Computed values

## Fe2Pt3Ni4 [C2/m]
DFT-r2SCAN results
mean bond length at the Fe site for 12-fold coordination: 2.614 Å